Task: estimate the PBEsol result for monoclinic Hf2WTiO8 in Pm.
Answer: conventional cell volume 139.5 Å³ and number of formula units Z 1

Q: What does r²SCAN+rVV10 give for chalcopyrite lithium indium sulfide?
A: The unit-cell volume (Z = 4) is 359.4 Å³.